First-principles data

Within HISS, Cu2MnGeS2Te2 in Fmm2 is found to have a cell volume V (Z = 4) of 746.4 Å³.
KNa8In4 in I4/mmm was studied in r²SCAN, where its unit cell volume equals 822.4 Å³ and its number of formula units Z equals 2.
KNaMg2Sn4O10F2 in C2/m was studied in r²SCAN, where its unit cell volume equals 629.0 Å³ and its number of formula units Z equals 2.
Within AM05, TiNH in F-43m is found to have a unit-cell volume of 99.57 Å³, a number of atoms in the cell of 12 and a volume per atom of 8.297 Å³.
Si2GeAl in Cm was studied in r²SCAN, where its unit cell volume (Z = 2) equals 136.7 Å³.
maricite-type AgMnVO4 was studied in r²SCAN+U, where its unit cell volume equals 350.3 Å³ and its number of formula units Z equals 4.
Within PBEsol, FeNi2Te4 in C2/m is found to have a unit cell volume of 268.6 Å³, a number of formula units Z of 2 and a volume per atom of 19.18 Å³.
Within revTPSS, L21 Co2TiSi is found to have a unit-cell volume of 184.0 Å³ and a number of atoms in the cell of 16.
CdZn3Se2Te2 in P-4m2 was studied in RPBE, where its volume of the conventional unit cell (8 atoms) equals 232.8 Å³.
Within HISS+SOC, Co4ZrNbGe4 in Cmmm is found to have a unit cell volume of 272.6 Å³ and a number of formula units Z of 2.
Within PBEsol, Co2GeSi in P4/mmm is found to have a unit-cell volume (4 atoms) of 44.94 Å³.
Within r²SCAN, ScPd3Zn2 in Cmmm is found to have a unit cell volume (Z = 2) of 180.7 Å³.
Within PBEsol, TaNbP2 in Imm2 is found to have a conventional cell volume of 124.2 Å³, a number of formula units Z of 2 and a volume per atom of 15.52 Å³.
Within LDA, Na2LiRhH6 in Fm-3m is found to have a unit-cell volume (Z = 4) of 355.4 Å³.
HgMg3SeTe3 in P3m1 was studied in PET-MAD-S 1.6 (machine-learned potential), where its cell volume V equals 258.4 Å³, its number of formula units Z equals 1 and its volume per atom equals 32.30 Å³.
Within r²SCAN, TaNb3Mo4 in Pmmm is found to have a cell volume V (8 atoms) of 133.3 Å³.